DFT results

We ran diffusion Monte Carlo on cohesion (with LDA's fixed nodes) on IO2 (P21/c, monoclinic) and found that its diffusion Monte Carlo cohesive energy is 2.26 eV atom⁻¹. We ran diffusion Monte Carlo on cohesion (with LDA's fixed nodes) on S (R-3, rhombohedral) and found that its diffusion Monte Carlo cohesive energy is 2.83 eV atom⁻¹. In the lab, S (Fddd) shows a cohesive energy of 276.98 kJ/mol, or 2.8707 eV per atom (standard enthalpy of atomisation). When two-layer pseudowollastonite (CaSiO3) is calculated with diffusion Monte Carlo on cohesion (with LDA's fixed nodes), the diffusion Monte Carlo cohesive energy is 6.26 eV atom⁻¹. When (NH4)2HAsO4 (P21/c, monoclinic) is calculated with diffusion Monte Carlo on cohesion (with LDA's fixed nodes), the diffusion Monte Carlo cohesive energy is 3.65 eV atom⁻¹. When CsIO3 (R3m, rhombohedral) is calculated with diffusion Monte Carlo on cohesion (with LDA's fixed nodes), the diffusion Monte Carlo cohesive energy is 2.99 eV atom⁻¹. We ran diffusion Monte Carlo on cohesion (with LDA's fixed nodes) on Sc2O2S (P-3m1) and found that its diffusion Monte Carlo cohesive energy is 6.59 eV atom⁻¹.